Simulation summary

indium(101)/YLF(112) (scheelite structure); r²SCAN+rVV10 with HSE06 band edges; n-type Schottky barrier height: 3.53 eV